DFT results

1. In2SbTe5 in C2/m: r2SCAN+rVV10 volume 32.0 Å³ per atom
2. VIr3 deposited on AlGaN2(10-10): r2SCAN with HSE06 band edges (remark: this method failed its lab check) electron barrier 2.08 eV, hole barrier 2.10 eV
3. C2H7NS in Cc, #9: r2SCAN+rVV10 electron density of states mass 2.1 m_e, effective density of conduction states at 300 K 7.9e+19 per cm³, distance to the next conduction band 0.65 eV, hole mass 1.6 m_e, hole density of states mass 2.0 m_e, effective density of valence states at 300 K 7.2e+19 per cm³
4. TaAgNiCu in I-4m2: GGA-PBEsol (remark: without LO-TO splitting) highest zone-center phonon frequency 219 cm⁻¹
5. Cu6HfSc in Pmm2, #25: r²SCAN width of hyperbolic range 0.00 eV, mean interband ε2 from 800 to 2500 nm 32
6. Mn2Te4Ti in C2/m, #12: r²SCAN sizes of spin moments (with spin-orbit coupling, Mn) 4.29 μB, sizes of spin moments (with spin-orbit coupling, Ti) 1.01 μB, net spin moment (with spin-orbit coupling) 10.02 μB per formula unit
7. I2LiO4Sb3 in Amm2, #38: r²SCAN distance to the next valence band 0.08 eV
8. BrCl4ITl2Zr in Cm, #8, +1.5% (001) biaxial strain: GGA-PBEsol lowest optical phonon at the zone centre (negative if imaginary) 14.80 cm⁻¹, mean electronic relative permittivity 4.485, long-wavelength refractive index (mean over directions) 2.118
9. CeLiPu2S4 in P2/m, #10: r²SCAN formation energy -2.10 eV per atom
10. C2CuN3 in Cmcm, #63, +2% (001) biaxial strain: rVV10 lowest optical phonon at the zone centre (negative if imaginary) 15.70 cm⁻¹
11. As3GaIn2 in I-4m2, #119: r2SCAN+rVV10 electron mass (in the ab plane) 0.026 m_e, electron mass (along c) 0.035 m_e
12. RhSi deposited on H-terminated diamond(111): r2SCAN with HSE06 band edges (remark: this method failed its lab check) electron barrier 4.71 eV, hole barrier 0.59 eV
13. AlCsMo2O8 in P-3m1, #164, free holes: HSE06+SOC Seebeck coefficient at 600 K (doping 1e+18 per cm³) 741 μV/K, Seebeck coefficient at 600 K (doping 1e+19 per cm³) 543 μV/K, Seebeck coefficient at 600 K (doping 1e+20 per cm³) 347 μV/K, Seebeck coefficient at 600 K (doping 1e+21 per cm³) 169 μV/K
14. Al2BaPd2 in P4/nmm, #129: r²SCAN width of the hyperbolic range of photon energy 0.00 eV, chroma C* 13, lightness L* 86, redness a* -4, yellowness b* 12, least plasma energy over polarisations 3.18 eV
15. Pb8S11 in C2, #5, temperature: 300, bands: hse06, carriers: holes, doping: 19: phonons at Γ and the response to a field (r2SCAN+rVV10) static permittivity, as AMSET was given it 137.3, polar phonon's effective energy 26 meV
16. S5U2Zr in Pnma, #62: r²SCAN rms displacement at 298 K (S, a) 0.088 Å, rms displacement at 298 K (S, b) 0.082 Å, rms displacement at 298 K (S, c) 0.082 Å